DFT results

Task: estimate the PET-OMAD-S (machine-learned potential) result for WC-type RuB ((10-10) biaxial strain, ε = +1%) (remark: without LO-TO splitting).
Answer: ω<sub>max</sub>(Γ) 551 cm⁻¹

Q: What does DFT (r2SCAN) give for ZnRuSbO<sub>6</sub> in P4<sub>2</sub>nm, #102 (remark: without LO-TO splitting)?
A: The ω<sub>max</sub>(Γ) is 785 cm⁻¹.

Q: What does DFT (r2SCAN) give for Ti3InN in Pm-3m (+2% biaxial strain in the (001) plane, other dimensions held) (remark: without LO-TO splitting)?
A: The ω<sub>max</sub>(Γ) is 549 cm⁻¹.

Task: estimate the DFT-PBEsol result for SbAlB2P4 in Pm (remark: without LO-TO splitting).
Answer: ω<sub>max</sub>(Γ) 681 cm⁻¹

Q: What does r2SCAN+U give for ZnCr<sub>2</sub>VO<sub>6</sub> in P1, #1 (remark: without LO-TO splitting)?
A: The ω<sub>max</sub>(Γ) is 680 cm⁻¹.

Task: estimate the DFT-PBEsol result for K<sub>2</sub>CaH<sub>3</sub>F in Immm, #71 ((001) biaxial strain, ε = +0.5%) (remark: without LO-TO splitting).
Answer: ω<sub>max</sub>(Γ) 1251 cm⁻¹

Q: What does DFT (r2SCAN) give for PrMgNi<sub>4</sub> in F-43m, #216 (remark: without LO-TO splitting)?
A: The ω<sub>max</sub>(Γ) is 266 cm⁻¹.

Q: What does DFT-PBEsol give for ZrTiNbN<sub>3</sub> in P3m1, #156 (remark: without LO-TO splitting)?
A: The ω<sub>max</sub>(Γ) is 569 cm⁻¹.

Task: estimate the BEEF-vdW result for IrAuIn<sub>2</sub> in Fm-3m, #225 (remark: without LO-TO splitting).
Answer: ω<sub>max</sub>(Γ) 134 cm⁻¹

Task: estimate the DFT (r2SCAN) result for K<sub>6</sub>O<sub>2</sub>S in P-31m, #162 (at p = 6 GPa) (remark: without LO-TO splitting).
Answer: ω<sub>max</sub>(Γ) 355 cm⁻¹

Task: estimate the DFT (r2SCAN) result for YIr<sub>3</sub>B<sub>2</sub> in P6/mmm, #191 (remark: without LO-TO splitting).
Answer: ω<sub>max</sub>(Γ) 637 cm⁻¹

Task: estimate the DFT-PBEsol result for RbNaMgO<sub>2</sub> in C2/c, #15 (at p = 5 GPa) (remark: without LO-TO splitting).
Answer: ω<sub>max</sub>(Γ) 614 cm⁻¹